Computed values

compound	symmetry	functional	result
BaLaN4	C2	r2SCAN	distance to the convex hull 31 meV/atom; cohesive energy 5.02 eV per atom; density of states at the Fermi level 0.53 per eV per atom; bare Sommerfeld coefficient 7.50 mJ/(mol K²); density 5.64 g/cm³
Ag6ZnAl3	P21/m	r2SCAN	distance to the convex hull 19 meV/atom; cohesive energy 2.98 eV per atom; density of states at the Fermi level 0.28 per eV per atom; bare Sommerfeld coefficient 6.6 mJ/(mol K²); density 8.09 g/cm³
ScIn₂Ga	P4/mmm, no. 123	r2SCAN	distance to the convex hull 39 meV/atom; cohesive energy 3.31 eV per atom; density of states at the Fermi level 0.45 per eV per atom; bare Sommerfeld coefficient 4.24 mJ/(mol K²); density 6.86 g/cm³
Sc3ZnN	Cmcm	r2SCAN	distance to the convex hull 102 meV/atom; cohesive energy 4.68 eV per atom; density of states at the Fermi level 0.63 per eV per atom; bare Sommerfeld coefficient 7.45 mJ/(mol K²); density 4.21 g/cm³
Rb₂Zn₅Sb₄	Cmcm, no. 63	r2SCAN+rVV10	distance to the convex hull 0.0 meV/atom; cohesive energy 2.24 eV per atom; density of states at the Fermi level 0.02 per eV per atom; bare Sommerfeld coefficient 0.6 mJ/(mol K²); density 5.68 g/cm³; formation energy per atom including spin-orbit coupling -0.301 eV per atom
Ta₂PdPt₉	P4/mmm, no. 123	r2SCAN	distance to the convex hull 6 meV/atom; cohesive energy 6.49 eV per atom; density of states at the Fermi level 0.58 per eV per atom; bare Sommerfeld coefficient 16.3 mJ/(mol K²); density 19.86 g/cm³; formation energy per atom including spin-orbit coupling -0.547 eV per atom
CoAuSe2	P63/mmc	r2SCAN	distance to the convex hull 0.0 meV/atom; cohesive energy 3.56 eV per atom; density of states at the Fermi level 0.06 per eV per atom; bare Sommerfeld coefficient 0.56 mJ/(mol K²); density 8.72 g/cm³; formation energy per atom including spin-orbit coupling -0.247 eV per atom
Ca₆Ag₅Sn	Immm, no. 71	r2SCAN	distance to the convex hull 44 meV/atom; cohesive energy 2.88 eV per atom; density of states at the Fermi level 0.54 per eV per atom; bare Sommerfeld coefficient 15.2 mJ/(mol K²); density 4.86 g/cm³; formation energy per atom including spin-orbit coupling -0.371 eV per atom
Sr₂Ir₃CuAs₄	P4̄m2, no. 115	r2SCAN	distance to the convex hull 106 meV/atom; cohesive energy 4.66 eV per atom; density of states at the Fermi level 0.53 per eV per atom; bare Sommerfeld coefficient 12.4 mJ/(mol K²); density 9.77 g/cm³; formation energy per atom including spin-orbit coupling -0.616 eV per atom
La5Zn4Al	P4/mmm	r2SCAN	distance to the convex hull 19 meV/atom; cohesive energy 3.25 eV per atom; density of states at the Fermi level 1.02 per eV per atom; bare Sommerfeld coefficient 24.0 mJ/(mol K²); density 6.11 g/cm³
ScCo₃Si₇	R3̄c, no. 167	r2SCAN	distance to the convex hull 35 meV/atom; cohesive energy 5.08 eV per atom; density of states at the Fermi level 0.16 per eV per atom; bare Sommerfeld coefficient 4.1 mJ/(mol K²); density 4.97 g/cm³
Ca₂CuGa₂	C2/m, no. 12	r2SCAN	distance to the convex hull 20 meV/atom; cohesive energy 3.17 eV per atom; density of states at the Fermi level 0.49 per eV per atom; bare Sommerfeld coefficient 5.75 mJ/(mol K²); density 4.27 g/cm³
Sc2MnFe3	P63/mmc	r2SCAN	distance to the convex hull 73 meV/atom; cohesive energy 4.30 eV per atom; density of states at the Fermi level 0.78 per eV per atom; bare Sommerfeld coefficient 10.98 mJ/(mol K²); density 5.78 g/cm³
Ba₃Sr₃InGa₂	P6̄2m, no. 189	r2SCAN	distance to the convex hull 41 meV/atom; cohesive energy 2.52 eV per atom; density of states at the Fermi level 0.50 per eV per atom; bare Sommerfeld coefficient 10.62 mJ/(mol K²); density 4.22 g/cm³
AgCoSe₂	P2₁/m, no. 11	r2SCAN	distance to the convex hull 14 meV/atom; cohesive energy 3.41 eV per atom; density of states at the Fermi level 0.04 per eV per atom; bare Sommerfeld coefficient 0.36 mJ/(mol K²); density 6.71 g/cm³
LaIrAuGe2	P4/nmm	r2SCAN	distance to the convex hull 0.0 meV/atom; cohesive energy 5.25 eV per atom; density of states at the Fermi level 0.49 per eV per atom; bare Sommerfeld coefficient 5.70 mJ/(mol K²); density 11.24 g/cm³; formation energy per atom including spin-orbit coupling -0.800 eV per atom
Y₄CuTe₃	Cmmm, no. 65	r2SCAN+rVV10	distance to the convex hull 50 meV/atom; cohesive energy 4.85 eV per atom; density of states at the Fermi level 0.71 per eV per atom; bare Sommerfeld coefficient 13.36 mJ/(mol K²); density 6.00 g/cm³; formation energy per atom including spin-orbit coupling -1.212 eV per atom
Er₃Co₂Ge₄	C2/m, no. 12	r2SCAN	distance to the convex hull 5 meV/atom; density of states at the Fermi level 0.46 per eV per atom; bare Sommerfeld coefficient 9.81 mJ/(mol K²); density 9.23 g/cm³; net moment of the non-4f electrons 0.00 μB per formula unit
NbIrZn₂	Pmmn, no. 59	r2SCAN	distance to the convex hull 19 meV/atom; cohesive energy 4.49 eV per atom; density of states at the Fermi level 0.25 per eV per atom; bare Sommerfeld coefficient 2.40 mJ/(mol K²); density 11.34 g/cm³; formation energy per atom including spin-orbit coupling -0.366 eV per atom
Ca₃Pd₂Sb₂	Pbcm, no. 57	r2SCAN	distance to the convex hull 6 meV/atom; cohesive energy 3.83 eV per atom; density of states at the Fermi level 0.19 per eV per atom; bare Sommerfeld coefficient 3.15 mJ/(mol K²); density 5.62 g/cm³; formation energy per atom including spin-orbit coupling -1.034 eV per atom
Mg2HfRh4Sn	P4/mmm	r2SCAN	distance to the convex hull 0.0 meV/atom; cohesive energy 5.16 eV per atom; density of states at the Fermi level 0.26 per eV per atom; bare Sommerfeld coefficient 4.96 mJ/(mol K²); density 10.04 g/cm³; formation energy per atom including spin-orbit coupling -0.804 eV per atom
VIr3In2	P4/mmm	r2SCAN	distance to the convex hull 138 meV/atom; cohesive energy 5.43 eV per atom; density of states at the Fermi level 0.52 per eV per atom; bare Sommerfeld coefficient 7.38 mJ/(mol K²); density 15.03 g/cm³; formation energy per atom including spin-orbit coupling -0.280 eV per atom
SrAg₂GaSn	I4mm, no. 107	r2SCAN	distance to the convex hull 30 meV/atom; cohesive energy 3.08 eV per atom; density of states at the Fermi level 0.41 per eV per atom; bare Sommerfeld coefficient 4.85 mJ/(mol K²); density 6.91 g/cm³; formation energy per atom including spin-orbit coupling -0.359 eV per atom
Pd₅AgAu₂	Pbam, no. 55	r2SCAN	distance to the convex hull 2 meV/atom; cohesive energy 3.85 eV per atom; density of states at the Fermi level 0.70 per eV per atom; bare Sommerfeld coefficient 13.28 mJ/(mol K²); density 13.58 g/cm³; formation energy per atom including spin-orbit coupling -0.083 eV per atom